Computed values

When the complex formed by scandium incorporated on the hafnium sublattice and strontium incorporated on the hafnium sublattice in HfO2 (space group Pca2_1) is calculated with DFT-HSE06 (remark: the host may rearrange around Sc_Hf–Sr_Hf(+1); another spin is within 0.1 eV), the net spin moment (charge +1) is 0 μB.
When the complex formed by substitutional magnesium and substitutional magnesium in diamond (C) is calculated with DFT-HSE06 (remark: Mg_C–Mg_C(+2) is lower with its parts further apart; Mg_C–Mg_C(+2) may not be converged; a lower state of Mg_C–Mg_C(+2) may be missing), the net spin moment (charge +2) is 4 μB.